{"formula": "Ca1 Cu1 Ni1 Si2", "sg": "I-4m2", "xc": "r2SCAN meta-GGA", "energy above hull [meV/atom]": 19, "cohesive energy [eV/atom]": 4.52, "states at Fermi level [per eV per atom]": 0.48, "unenhanced Sommerfeld coefficient [mJ/(mol K²)]": 5.70, "density [g/cm³]": 4.66}
{"formula": "Co4 In9 Zr11", "sg": "Cmmm", "xc": "r2SCAN meta-GGA", "energy above hull [meV/atom]": 19, "cohesive energy [eV/atom]": 4.71, "states at Fermi level [per eV per atom]": 0.40, "unenhanced Sommerfeld coefficient [mJ/(mol K²)]": 22.6, "density [g/cm³]": 7.85}
{"formula": "La1 Sn1 Zr1", "sg": "I4/mmm", "xc": "r2SCAN meta-GGA", "energy above hull [meV/atom]": 12, "cohesive energy [eV/atom]": 4.97, "states at Fermi level [per eV per atom]": 0.46, "unenhanced Sommerfeld coefficient [mJ/(mol K²)]": 3.27, "density [g/cm³]": 6.57, "formation energy with spin-orbit coupling [eV/atom]": -0.675}
{"formula": "C1 O8 Si3", "sg": "C2", "xc": "DFT (PBEsol)", "mean electronic relative permittivity": 2.592, "mean linear thermal expansion coefficient at 300 K [10⁻⁶/K]": 12.80, "mean Grüneisen parameter at 300 K": 0.607, "heat capacity at constant pressure at 300 K [J/(mol K)]": 171.8, "entropy at 298.15 K [J/(mol K)]": 159.1, "long-wavelength refractive index (mean over directions)": 1.610}